Computed values

r2SCAN+U shifted to the HSE06 gap gives trigonal U2CoO6 (P321) a static refractive index n(0) of 2.18, an ε∞ of 4.74, a real refractive index (589 nm) of 2.25, a long-wavelength Δn of 0.002, a birefringence (λ = 589 nm) of 0.000 and an Abbe value of 23.

r2SCAN predicts that Ti3PdAl4 (P4/mmm) has a bare intraband plasma frequency ħω_p of 3.94 eV, a smallest eigenvalue of the unscreened plasma frequency tensor of 3.76 eV, a lowest-energy plasmon of 16.85 eV, a plasmonic FOM (−Re ε/Im ε) at 633 nm of 0.09, an absorptance averaged over the solar spectrum in the opaque limit of 43 % and a luminous transmittance T_lum for a 10 nm thin film of 28 %.

RPBE predicts that the monoclinic InAsTe3 (001) surface (P2_1/m) has a ΔE_H (RPBE) of 0.80 eV.

r2SCAN+U gives Mn2NbV3O12 (Pm) a net magnetic moment μ of 0.6 Bohr magnetons per atom.